DFT results

Q: What does r2SCAN give for SnMg6O8 in Fm-3m?
A: The slope of ω(P) for the highest-energy phonon is 2.5 cm-1/GPa, the Grüneisen constant of the highest-frequency vibration is 0.55, the minimum mode Grüneisen parameter for frequencies at or above 50 cm-1 is 0.46 and the bulk modulus is 139 GPa.

Task: estimate the r2SCAN result for 6H-AlCaSi in P63/mmc (remark: In frozen waves, with the same functional and other k-points, the mode nearest to the one at 30 cm⁻¹ lies at 45, so that frequency is doubtful; In frozen waves, with the same functional and other k-points, the mode nearest to the one at 31 cm⁻¹ lies at 45, so that frequency is doubtful).
Answer: slope of ω(P) for the highest-energy phonon 6.9 cm-1/GPa, Grüneisen constant of the highest-frequency vibration 0.82, minimum mode Grüneisen parameter for frequencies at or above 50 cm-1 0.82 and bulk modulus 54 GPa

Q: What does r2SCAN give for La4SiO8 in Pnma?
A: The slope of ω(P) for the highest-energy phonon is 6.1 cm-1/GPa, the Grüneisen constant of the highest-frequency vibration is 0.77 and the bulk modulus is 114 GPa.

Task: estimate the r2SCAN result for AlZnGd3S7 in P63.
Answer: slope of ω(P) for the highest-energy phonon 8.4 cm-1/GPa, Grüneisen constant of the highest-frequency vibration 1.03, minimum mode Grüneisen parameter for frequencies at or above 50 cm-1 -0.09 and bulk modulus 57 GPa

Q: What does r2SCAN+rVV10 give for Ca2Sr2SbAsO in I4mm?
A: The slope of ω(P) for the highest-energy phonon is 14.3 cm-1/GPa, the Grüneisen constant of the highest-frequency vibration is 2.23, the minimum mode Grüneisen parameter for frequencies at or above 50 cm-1 is 0.06 and the bulk modulus is 53 GPa.

Task: estimate the r2SCAN+U result for monoclinic strontium cobalt tungstate.
Answer: slope of ω(P) for the highest-energy phonon 5.3 cm-1/GPa, Grüneisen constant of the highest-frequency vibration 0.95, minimum mode Grüneisen parameter for frequencies at or above 50 cm-1 -0.5 and bulk modulus 149 GPa

Task: estimate the r2SCAN result for Gd2Ba2O5 in P4mm.
Answer: slope of ω(P) for the highest-energy phonon 11.1 cm-1/GPa, Grüneisen constant of the highest-frequency vibration 1.14, minimum mode Grüneisen parameter for frequencies at or above 50 cm-1 -1.47 and bulk modulus 66 GPa

Q: What does r2SCAN give for In2MgN2 in R-3m?
A: The slope of ω(P) for the highest-energy phonon is 5.2 cm-1/GPa, the Grüneisen constant of the highest-frequency vibration is 1.12, the minimum mode Grüneisen parameter for frequencies at or above 50 cm-1 is 0.9 and the bulk modulus is 115 GPa.

Task: estimate the r2SCAN result for PbAgEr in P-62m.
Answer: slope of ω(P) for the highest-energy phonon 3.8 cm-1/GPa, Grüneisen constant of the highest-frequency vibration 2.10, minimum mode Grüneisen parameter for frequencies at or above 50 cm-1 1.6 and bulk modulus 76 GPa

Task: estimate the r2SCAN result for Ca3Pd in Pnma.
Answer: slope of ω(P) for the highest-energy phonon 10.0 cm-1/GPa, Grüneisen constant of the highest-frequency vibration 1.32, minimum mode Grüneisen parameter for frequencies at or above 50 cm-1 -0.1 and bulk modulus 28 GPa

Task: estimate the r2SCAN+rVV10 result for silver chromium thiophosphate (AgCrP2S6) in P2/c.
Answer: slope of ω(P) for the highest-energy phonon 3.0 cm-1/GPa, Grüneisen constant of the highest-frequency vibration 0.12, minimum mode Grüneisen parameter for frequencies at or above 50 cm-1 -0.05 and bulk modulus 26 GPa

Task: estimate the r2SCAN result for Zr3SiO8 in I-42m.
Answer: slope of ω(P) for the highest-energy phonon 3.6 cm-1/GPa, Grüneisen constant of the highest-frequency vibration 0.96, minimum mode Grüneisen parameter for frequencies at or above 50 cm-1 0.15 and bulk modulus 227 GPa